Calculated properties

Crystal  Space group  Method  Remark  Result
ThLa  Pm-3m  r²SCAN+SOC  -  volume of the conventional unit cell 68.74 Å³; number of atoms in the cell 2; volume per atom 34.37 Å³
Zr2In  C2/m  PET-MAD-S 1.6 (machine-learned potential)  -  cell volume 273.8 Å³; number of formula units Z 4
aluminum gallium phosphide AlGa3P4  P-43m  MS2  -  unit-cell volume 165.3 Å³; number of formula units Z 1; volume per atom 20.66 Å³
Sn4SSeTe2  Pmm2  PET-MAD-S 1.6 (machine-learned potential)  -  unit cell volume (8 atoms) 238.7 Å³; volume per atom 29.84 Å³
BiMo2O7(O3)  P21/m  r²SCAN+rVV10  -  unit cell volume 365.3 Å³; number of atoms in the cell 26
In2TeS  Cm  r²SCAN+rVV10  -  unit cell volume 506.1 Å³; number of formula units Z 4
Zr-Ga-Al compound ZrGa2Al  Fm-3m  AM05  -  cell volume (16 atoms) 280.6 Å³
Mo4SSe7  Pm  GFN1-xTB (tight binding)  doubtful: it relaxed to a cell whose proportions differ from the given one's by over 8%  unit-cell volume 239.5 Å³; number of formula units Z 1; volume per atom 19.96 Å³
indium aluminum phosphide In4Al3P7  R3m  PBEsol  -  unit-cell volume (hexagonal axes, 42 atoms) 973.7 Å³
tantalum vanadium nitride TaVN  P31m  PBEsol  -  volume of the conventional unit cell 105.2 Å³; number of formula units Z 3
Al2Sn2Se3S  Fmm2  OFR2  -  conventional cell volume 798.7 Å³; number of atoms in the cell 32; volume per atom 24.96 Å³
TmCrO3  Pnma  r²SCAN+U  -  conventional cell volume (Z = 4) 212.6 Å³; volume per atom 10.63 Å³
Pd-Bi compound Pd2Bi  Cmc21  PET-MAD-S 1.6 (machine-learned potential)  -  unit cell volume (24 atoms) 460.6 Å³; volume per atom 19.19 Å³
Li4PdSe2S  C2/m  optB86b-vdW  -  volume of the conventional unit cell (16 atoms) 279.5 Å³
Ru-Cu compound RuCu  P-6m2  PBEsol  -  unit-cell volume (2 atoms) 25.26 Å³; volume per atom 12.63 Å³
cadmium lead tin sulfide CdPb3Sn2S6  Pm  PBE  -  cell volume V 306.8 Å³; number of formula units Z 1; volume per atom 25.57 Å³
indium aluminum nitride In3AlN4  R3m  PBEsol  -  unit-cell volume (hexagonal axes) 340.7 Å³; number of formula units Z 3; volume per atom 14.20 Å³
indium sulfide In2S3  R-3c  vdW-DF  -  conventional cell volume (hexagonal axes) 734.5 Å³; number of atoms in the cell 30; volume per atom 24.48 Å³
Hf-Sn compound Hf3Sn  Pm-3m  SevenNet-l3i5 (machine-learned potential)  -  unit cell volume 87.30 Å³; number of formula units Z 1; volume per atom 21.83 Å³
Hf3ZrS5Te3  P3m1  rev-vdW-DF2  -  unit cell volume (12 atoms) 299.3 Å³; volume per atom 24.94 Å³
Al2Ge2O7  C2/c  PBEsol  -  cell volume V 514.7 Å³; number of atoms in the cell 44
c-Zr3N4  I-43d  PBEsol  -  cell volume 301.0 Å³; number of formula units Z 4
BaSr2Cd2O5  C2/m  r2SCAN  -  volume of the conventional unit cell (Z = 2) 322.3 Å³
Ba2SrSb2AsP3  Cm  PBEsol  -  unit-cell volume (18 atoms) 494.5 Å³
calcium zinc selenide CaZnSe2  Cmmm  WC  -  unit cell volume 479.3 Å³; number of formula units Z 4; volume per atom 29.96 Å³
Zr-Zn-In compound Zr2ZnIn  I4/mmm  PBEsol  -  cell volume V 156.5 Å³; number of formula units Z 2; volume per atom 19.56 Å³
Ti-Pd-Sn compound Ti2Pd2Sn  R-3m  MACE-MPA-0 (machine-learned potential)  -  volume of the unit cell (hexagonal axes) 249.7 Å³; number of formula units Z 3
NaLiCa2SbP  Pm  PBEsol  -  cell volume 324.5 Å³; number of formula units Z 2
LaSb2Se  P4/nmm  r²SCAN+rVV10  -  unit cell volume 223.8 Å³; number of formula units Z 2
gallium vanadium carbide GaVC2  P3m1  PBEsol  -  conventional cell volume 92.06 Å³; number of formula units Z 2
Ti-Mo-Ru-Co compound TiMoRu3Co3  P4mm  revTPSS  -  cell volume V (8 atoms) 100.3 Å³; volume per atom 12.54 Å³
KYSSe  R3m  r2SCAN  -  cell volume (hexagonal axes) 329.2 Å³; number of formula units Z 3